Calculated properties

Sr3Ca3Mn4O14 (strontium calcium manganese oxide) (Cm) by r²SCAN → largest atomic moment 2.40 μB, magnetisation 0.00 T, lead of parallel spins over the best other order -62 meV per magnetic atom
Ti2NiPt intermetallic (Pmm2) by r²SCAN → volume 14.5 Å³ per atom
Ti2NbIn (P4/mmm) by r²SCAN → density 6.94 g/cm³, states at Fermi level 0.996 per eV per atom
LaSbF6 (Amm2) by r²SCAN+rVV10 → formation energy -3.50 eV per atom
HfZrS4 (C2/m), sheet, 2 layers by LDA → cleavage energy 0.26 J/m²
body-centered cubic Ti by PET-OMat-S (machine-learned potential) → energy relative to the hcp structure 101.4 meV/atom
Cs2K3Cd5P5 (Amm2) by HSE06 → calculated least direct gap 0.96 eV
Fe3O4 (iron oxide) (P4_1) by r²SCAN+U → density 5.11 g/cm³, energy above competing phases -33 meV/atom [lab value: Fe3O4 (Fd-3m): density 5.18 g/cm³ (298 K)]